cubic B6 Co21 Sn2 in Fm-3m, no. 225 / r2SCAN (remark: with most of the surface rearranged) / proportion of the equilibrium crystal habit covered by {100} faces 27 %